When zavaritskite (BiOF) in P4/nmm is calculated with SevenNet-l3i5+D3(BJ) (machine-learned potential), the volume of the conventional unit cell is 87.46 Å³ and the number of atoms in the cell is 6.

We ran SevenNet-0 (machine-learned potential) on AuCoVY in Amm2, no. 38 and found that its volume of the conventional unit cell (8 atoms) is 153.0 Å³.